Computed values

Calculations on Sr₂GaTcO₆ (space group Fm3̄m, No. 225) with r2SCAN meta-GGA yield a net magnetic moment of 2.0 μB per formula unit.
Calculations on RuZn₅ (space group I4/m, No. 87) with DFT (PBEsol) yield a net magnetic moment of 0.00 μB per formula unit.
Calculations on GeSe₃ (space group P2₁/c, No. 14) with r2SCAN+rVV10 yield a net magnetic moment of 0.00 μB per formula unit.
With r2SCAN+rVV10, we obtain for K₂OsF₆ (space group P3̄m1, No. 164) (remark: the magnetic order is undecided) a net magnetic moment of 0.00 μB per formula unit.